Crystal	Symmetry	Case	expt.	Functional	Result
ordered Rb2Mg0.5Cd0.5Pb	C2/m	-	-	r2SCAN	vibrational entropy at 50 K 64.0 J/(mol K); vibrational entropy at 100 K 120.8 J/(mol K); vibrational entropy at 200 K 185.6 J/(mol K); vibrational entropy at 298 K 224.8 J/(mol K); vibrational entropy at 600 K 294.0 J/(mol K); vibrational entropy at 1000 K 344.8 J/(mol K)
V-W-Cr compound V6W5Cr	Immm	-	-	r2SCAN	energy above the ground-state hull 28 meV atom⁻¹; cohesive energy 5.99 eV atom⁻¹; DOS at EF 0.76 per eV per atom; unrenormalised electronic heat capacity coefficient 21.6 mJ/(mol K²); volumetric mass density 12.46 g cm⁻³; formation enthalpy with spin-orbit coupling -0.034 eV atom⁻¹
YPd2B	P6222	-	-	r2SCAN	energy above the ground-state hull 66 meV atom⁻¹; cohesive energy 5.38 eV atom⁻¹; DOS at EF 0.21 per eV per atom; unrenormalised electronic heat capacity coefficient 2.00 mJ/(mol K²); volumetric mass density 8.02 g cm⁻³
La2Ni4PdGe3	P-4m2	-	-	r2SCAN	energy above the ground-state hull 38 meV atom⁻¹; cohesive energy 4.85 eV atom⁻¹; DOS at EF 0.73 per eV per atom; unrenormalised electronic heat capacity coefficient 17.3 mJ/(mol K²); volumetric mass density 8.10 g cm⁻³
Nb2CuSi2 (niobium copper silicide)	C2/m	-	-	r2SCAN	energy above the ground-state hull 55 meV atom⁻¹; cohesive energy 5.74 eV atom⁻¹; DOS at EF 0.43 per eV per atom; unrenormalised electronic heat capacity coefficient 5.10 mJ/(mol K²); volumetric mass density 7.00 g cm⁻³
Nb2AuC (niobium gold carbide)	P6_3/mmc	+2% biaxial strain in the (11-20) plane	-	PBEsol+DMFT	Sommerfeld parameter γ 5.672 mJ/(mol K²)
α-titanium (Ti)	-	-1% uniaxial strain along [11-20]	unstrained Ti (hcp, P63/mmc): Sommerfeld coefficient = 3.36 mJ/(mol K²) (low-temperature specific heat)	PBEsol+DMFT	Sommerfeld parameter γ 2.735 mJ/(mol K²)
Fe-Ni-Rh compound Fe2NiRh	I4/mmm	-	-	r2SCAN	energy above the ground-state hull 72 meV atom⁻¹; cohesive energy 4.97 eV atom⁻¹; DOS at EF 0.80 per eV per atom; unrenormalised electronic heat capacity coefficient 7.56 mJ/(mol K²); volumetric mass density 9.11 g cm⁻³
ordered NiGa0.5Al0.5	P4/mmm	-	-	PBEsol+DMFT	Sommerfeld parameter γ 2.058 mJ/(mol K²)
La3LuCu2O8 (lanthanum lutetium copper oxide)	P4mm	-	-	r2SCAN	energy above the ground-state hull 35 meV atom⁻¹; cohesive energy 6.20 eV atom⁻¹; DOS at EF 0.02 per eV per atom; unrenormalised electronic heat capacity coefficient 0.8 mJ/(mol K²); volumetric mass density 7.35 g cm⁻³
Pd-Au compound Pd2Au7	P-31m	-	-	r2SCAN	energy above the ground-state hull 21 meV atom⁻¹; cohesive energy 3.64 eV atom⁻¹; DOS at EF 0.31 per eV per atom; unrenormalised electronic heat capacity coefficient 6.57 mJ/(mol K²); volumetric mass density 17.37 g cm⁻³; formation enthalpy with spin-orbit coupling -0.069 eV atom⁻¹
Y-Ni-Ga compound YNi2Ga3	P6/mmm	-	-	r2SCAN	energy above the ground-state hull 8 meV atom⁻¹; cohesive energy 4.26 eV atom⁻¹; DOS at EF 0.38 per eV per atom; unrenormalised electronic heat capacity coefficient 5.34 mJ/(mol K²); volumetric mass density 7.44 g cm⁻³
NpIr3B2	P6/mmm	-	-	r2SCAN	energy above the ground-state hull 0.0 meV atom⁻¹; cohesive energy 7.02 eV atom⁻¹; DOS at EF 0.35 per eV per atom; unrenormalised electronic heat capacity coefficient 4.98 mJ/(mol K²); volumetric mass density 17.09 g cm⁻³; formation enthalpy with spin-orbit coupling -0.638 eV atom⁻¹
Hf-Ta-Fe-Ga compound HfTaFe2Ga10	I4/mmm	-	-	PBEsol+DMFT	Sommerfeld parameter γ 16.53 mJ/(mol K²)
Ag4Cu2F9	C2/c	-	-	r2SCAN	energy above the ground-state hull 57 meV atom⁻¹; cohesive energy 3.24 eV atom⁻¹; DOS at EF 0.40 per eV per atom; unrenormalised electronic heat capacity coefficient 14.1 mJ/(mol K²); volumetric mass density 5.78 g cm⁻³
Y-Ni-Ga compound Y2Ni3Ga5	Ibam	-	-	r2SCAN	energy above the ground-state hull 0.0 meV atom⁻¹; cohesive energy 4.29 eV atom⁻¹; DOS at EF 0.44 per eV per atom; unrenormalised electronic heat capacity coefficient 10.3 mJ/(mol K²); volumetric mass density 7.14 g cm⁻³
Mn2C (manganese carbide)	Pnnm	+1.6% uniaxial strain along [010], other dimensions held	-	PBEsol+DMFT	Sommerfeld parameter γ 25.521 mJ/(mol K²)
Zr-Pd-Ga compound Zr2Pd2Ga3	C2/m	-	-	r2SCAN	energy above the ground-state hull 76 meV atom⁻¹; cohesive energy 4.70 eV atom⁻¹; DOS at EF 0.38 per eV per atom; unrenormalised electronic heat capacity coefficient 6.23 mJ/(mol K²); volumetric mass density 8.44 g cm⁻³
double perovskite Sr2LuIrO6	-	-	-	r2SCAN	vibrational entropy at 50 K 20 J/(mol K); vibrational entropy at 100 K 70 J/(mol K); vibrational entropy at 200 K 167 J/(mol K); vibrational entropy at 298 K 243 J/(mol K); vibrational entropy at 600 K 399 J/(mol K); vibrational entropy at 1000 K 522 J/(mol K)
Pd-Cu-Au compound Pd9Cu2Au	P4/mmm	-	-	r2SCAN	energy above the ground-state hull 2 meV atom⁻¹; cohesive energy 4.07 eV atom⁻¹; DOS at EF 1.15 per eV per atom; unrenormalised electronic heat capacity coefficient 32.5 mJ/(mol K²); volumetric mass density 12.14 g cm⁻³; formation enthalpy with spin-orbit coupling -0.060 eV atom⁻¹
ScInSe2 (scandium indium selenide)	R-3m	-	-	PET-OMAD-S (machine-learned potential)	lowest optical-branch frequency at the BZ center (negative for an imaginary mode) 53.15 1/cm; average linear thermal expansion coefficient at 300 K 20.12 ppm/°C; CTE perpendicular to c at 300 K 10.55 ppm/°C; linear thermal expansivity along c at 300 K 39.28 ppm/°C; overall Grueneisen parameter (T = 300 K) 1.602; heat capacity at constant pressure (300 K) 99.12 J/(mol K)
NbCo2B4 (niobium cobalt boride)	Immm	-	-	r2SCAN	energy above the ground-state hull 10 meV atom⁻¹; cohesive energy 6.29 eV atom⁻¹; DOS at EF 0.24 per eV per atom; unrenormalised electronic heat capacity coefficient 3.99 mJ/(mol K²); volumetric mass density 7.19 g cm⁻³
aluminum oxyfluoride (AlOF)	Pnma	-	-	r2SCAN	Cv(50 K) 3.6 J/(mol K); Cv(100 K) 15.3 J/(mol K); Cv(200 K) 37.2 J/(mol K); Cv(298 K) 51.0 J/(mol K); Cv(600 K) 66.9 J/(mol K); Cv(1000 K) 71.7 J/(mol K)
Sc3Mg2Al	P-3m1	-	-	r2SCAN	energy above the ground-state hull 12 meV atom⁻¹; cohesive energy 3.38 eV atom⁻¹; DOS at EF 0.86 per eV per atom; unrenormalised electronic heat capacity coefficient 12.18 mJ/(mol K²); volumetric mass density 2.69 g cm⁻³